## RuNi (P4/mmm)
PET-OMat-S (machine-learned potential) results
cell volume V: 24.67 Å³
number of formula units Z: 1

## CsCl-type MgRh (Pm-3m)
r2SCAN results
unit cell volume: 29.46 Å³
number of formula units Z: 1

## BeTe (F-43m)
PET-OMAD-S (machine-learned potential) results
unit-cell volume: 177.1 Å³
number of atoms in the cell: 8

## Ge$_{3}$Si$_{6}$C (Imm2)
GFN1-xTB (tight binding) results
unit cell volume (20 atoms): 404.6 Å³
volume per atom: 20.23 Å³

## Ga$_{2}$In$_{2}$P$_{2}$SbAs (P2)
LDA results
volume of the conventional unit cell: 198.1 Å³
number of formula units Z: 1

## Na2CN2 (C2/m)
PBEsol results
unit-cell volume (Z = 2): 129.0 Å³
volume per atom: 12.90 Å³

## AlGa$_{4}$NSb$_{4}$ (Cm)
PET-MAD-S 1.6 (machine-learned potential) results
conventional cell volume (Z = 2): 493.2 Å³

## InNiAu$_{2}$ (I4/mmm)
optB88-vdW results
volume of the unit cell: 135.8 Å³
number of formula units Z: 2
volume per atom: 16.97 Å³

## ZrHf$_{3}$Cl$_{4}$ (Pm)
r²SCAN+D4 results
volume of the unit cell: 178.4 Å³
number of atoms in the cell: 8
volume per atom: 22.30 Å³

## BiSrK (P4/nmm)
r2SCAN results
unit cell volume: 276.7 Å³
number of atoms in the cell: 6

## alpha-Ga$_{2}$O$_{3}$ (R$\bar{3}$c)
MACE-MPA-0 (machine-learned potential) results
volume of the unit cell (hexagonal axes): 298.8 Å³
number of atoms in the cell: 30

## δ-TiH2 (Fm-3m)
LDA results
volume of the unit cell (12 atoms): 82.04 Å³